DFT results

| compound | symmetry | theory | result |
|---|---|---|---|
| BaIn | #221 | r2SCAN meta-GGA | crystallographic density D$_x$ 5.40 g/cc |
| CrI$_6$La$_2$O | #11 | r2SCAN+U | crystallographic density D$_x$ 3.72 g/cc; E$_{compound}$ − E$_{competing}$ phases 101 meV/atom |
| Na2CoO3 | Cmcm | r2SCAN meta-GGA | crystallographic density D$_x$ 3.56 g/cc; E$_{compound}$ − E$_{competing}$ phases 52 meV/atom; energy of cohesion 3.99 eV per atom |
| caesium dichlorobromide (CsBrCl$_2$) | #62 | r2SCAN+rVV10 | crystallographic density D$_x$ 3.48 g/cc; E$_{compound}$ − E$_{competing}$ phases 10 meV/atom; energy of cohesion 2.55 eV per atom |